DFT results

When monoclinic C2CuN2Se2 (#12) is calculated with PBEsol+DMFT, the electronic specific heat coefficient is 7.882 mJ/(mol K²).
We ran r2SCAN on orthorhombic Sc2MgZr3 intermetallic (#63) and found that its hull distance is 68 meV per atom, its E_coh is 4.43 eV/atom, its total DOS at the Fermi energy is 0.95 per eV per atom, its γ_bare is 13.44 mJ/(mol K²) and its density ρ is 4.54 g/cm3.